BiIO<sub>4</sub> (Pca2<sub>1</sub>) / r²SCAN+rVV10 / unit cell volume (24 atoms) 353.0 Å³
CoMn<sub>3</sub>Si<sub>4</sub>Y<sub>2</sub> (P-4m2) / PBEsol / unit cell volume 149.1 Å³ / number of atoms in the cell 10
B<sub>2</sub>O<sub>11</sub>Si<sub>4</sub> (I-4m2) / PBE / unit cell volume (Z = 2) 849.3 Å³
SiTa<sub>2</sub> (P-3m1) / mBEEF / unit cell volume (3 atoms) 50.75 Å³
antiferrodistortive O<sub>3</sub>SrTi / PBEsol / unit cell volume (Z = 4) 235.1 Å³
C<sub>3</sub>Nb<sub>2</sub>Ta (P-3m1) / r2SCAN / unit cell volume (6 atoms) 67.23 Å³
Ag4CdGe2S7 (Cc) / r2SCAN / unit cell volume (56 atoms) 1269 Å³
8H-ZnS (P63mc) / SevenNet-0+D3(BJ) (machine-learned potential) / unit cell volume (16 atoms) 312.3 Å³ / volume per atom 19.52 Å³
BrHfIN<sub>2</sub>Zr (P2<sub>1</sub>/m) / r2SCAN / unit cell volume 287.6 Å³ / number of formula units Z 2
In2TeS4 (C2/m) / rVV10 / unit cell volume 374.3 Å³ / number of atoms in the cell 14
Ba<sub>2</sub>NbO<sub>6</sub>Ti (P4/mmm) / MACE-MPA-0 (machine-learned potential) / unit cell volume 137.9 Å³ / number of atoms in the cell 10
BiS<sub>5</sub>SbSn<sub>2</sub> (Cmc2<sub>1</sub>) / PBEsol / unit cell volume (36 atoms) 895.5 Å³ / volume per atom 24.87 Å³
CdS<sub>2</sub>Zn (P-4m2) / BLYP / unit cell volume (4 atoms) 96.99 Å³ / volume per atom 24.25 Å³
CaSc<sub>2</sub>Si<sub>2</sub>Th (P4/nmm) / r2SCAN / unit cell volume (Z = 2) 290.2 Å³ / volume per atom 24.18 Å³
B<sub>4</sub>CO<sub>4</sub> (Cmc2<sub>1</sub>) / r2SCAN / unit cell volume 257.4 Å³ / number of formula units Z 4 / volume per atom 7.150 Å³
Eu<sub>2</sub>O<sub>7</sub>Ti<sub>2</sub> (Fd-3m) / r2SCAN / unit cell volume 1061 Å³ / number of atoms in the cell 88
Ge<sub>4</sub>SeTe<sub>3</sub> (Pm) / rev-vdW-DF2 / unit cell volume 213.5 Å³ / number of formula units Z 1
NiGeN2 (P63/mmc) / r2SCAN / unit cell volume (Z = 2) 82.14 Å³
ScSe<sub>3</sub>Si (R-3) / r²SCAN+rVV10 / unit cell volume (hexagonal axes, Z = 6) 729.3 Å³
AlCuTi<sub>2</sub> (P4/mmm) / r2SCAN / unit cell volume (4 atoms) 60.56 Å³
S<sub>2</sub>Se<sub>2</sub>Sn<sub>5</sub>Te (R3m) / PBEsol (remark: doubtful: this method may have relaxed the cell to another structure than the given one) / unit cell volume (hexagonal axes) 782.3 Å³ / number of formula units Z 3 / volume per atom 26.08 Å³
Ca<sub>5</sub>GeP<sub>2</sub> (I-4m2) / r2SCAN / unit cell volume 496.2 Å³ / number of atoms in the cell 16
Bi<sub>4</sub>Pb<sub>7</sub>Se<sub>2</sub>Te<sub>11</sub> (C2/m) / r²SCAN+rVV10 / unit cell volume 1625 Å³ / number of formula units Z 2
SSeSn<sub>2</sub> (P4/mmm) / PET-OMat-S (machine-learned potential) / unit cell volume 105.5 Å³ / number of formula units Z 1